DFT results

crystal  symmetry  case  theory  remark  result
GaBP₂  R3m, No. 160  -  PET-OMat-S (machine-learned potential)  -  elastic modulus C44 61.35 GPa; νH 0.227; Vickers hardness predicted by an empirical model 10.50 GPa; isotropic aggregate VP 7.306 km/s; aggregate shear-wave velocity VS 4.340 km/s; Debye temperature from elastic constants 567.5 K
Cs₂FeVS₄  Fddd, No. 70  -  r2SCAN+rVV10  -  formation energy -1.3 eV per atom
Rb4CuSi2O7  P-1  -  r2SCAN+U  -  Rb 4p electron count per atom (filled states) 6.0; occupied Rb 4p band centre relative to the VBM -9.89 eV; Cu 3d electron count per atom (filled states) 9.3; occupied Cu 3d band centre relative to the VBM -3.63 eV; Si 3p electron count per atom (filled states) 0.9; occupied Si 3p band centre relative to the VBM -4.29 eV
ScPtIn2  Cmcm  (001) surface, 15.1 Å film  r2SCAN meta-GGA  -  WF 4.1 eV
Ir4P4TeSe3  R3  -  PET-OMAD-S (machine-learned potential)  -  formation energy -0.6 eV per atom
In5GaAs2Sb4  Pm  +1% uniaxial strain along [010], other dimensions held  DFT (PBEsol)  doubtful  electronic DOS in a window of about ±0.4 eV centered on the Fermi energy 0.475 states/eV per atom
SrPdSn  P2₁/c, No. 14  -  r2SCAN meta-GGA  -  V/N 27 Å³/atom
HfPd4Au3  I4/mmm  -  r2SCAN meta-GGA  -  shortest Hf–Pd distance 2.79 angstrom; shortest Pd–Au distance 2.79 angstrom
NbNiSi  P4/nmm, No. 129  -  DFT-LDA  -  formation energy -0.8 eV per atom
Ca₃SbBO₃  P6₃/mmc, No. 194  -  r2SCAN shifted to the HSE06 gap  -  direct absorption edge (α = 1 μm⁻¹) 3.22 eV; calculated absorption onset relative to the band gap 0.33 eV; direct absorption edge (α = 10 μm⁻¹) 3.31 eV; direct-transition absorption coefficient α(589 nm) 0.00 per μm; ideal solar cell efficiency η (thickness L = 0.5 μm, direct absorption) 2.4 %
CaGa  I4/mmm, No. 139  -  r2SCAN meta-GGA  -  Ca 3d contribution to N(EF) in states per eV per Ca atom 0.36; Ga 4s contribution to N(EF) in states per eV per Ga atom 0.024; Ga 4p contribution to N(EF) in states per eV per Ga atom 0.56
Hf₃VRu₂  P4/mmm, No. 123  -  r2SCAN meta-GGA  -  Drude plasma frequency 2.82 eV; root mean square (RMS) electron velocity on the Fermi surface 4.94 ×10⁵ m/s; ρ·λ 33.0 ×10⁻¹⁶ Ω m²; plasma frequency along the direction where it is lowest 2.58 eV; largest principal value of ωp 2.93 eV; resistivity × MFP along the best axis 30.7 ×10⁻¹⁶ Ω m²
Bi2In4S9  P21/m  -  r2SCAN shifted to the HSE06 gap + spin-orbit coupling  -  calculated absorption onset relative to the band gap 0.09 eV; direct absorption edge (α = 10 μm⁻¹) 2.63 eV; direct-transition absorption coefficient α(589 nm) 0.00 per μm; ideal solar cell efficiency η (thickness L = 0.5 μm, direct absorption) 15.9 %
AuIrTe₄  P2/m, No. 10  -  r2SCAN+rVV10  -  modulus of rigidity 33 GPa; Young's modulus 79 GPa
YAuSTe  R-3m  -  r2SCAN+D3(BJ)  doubtful: the gap is so narrow that the bands may be crossed or inverted  calculated VBM–CBM gap 0.1 eV
ordered Hg₀.₅Cd₀.₅O  C2/m, No. 12  temperature: 600 K  r2SCAN meta-GGA  -  cubic anharmonic force as a percentage of the harmonic force at classical thermal displacements 27; percentage contribution of four-phonon processes to the scattering of heat-carrying phonons 14; percentage contribution of tunneling to thermal conductivity 4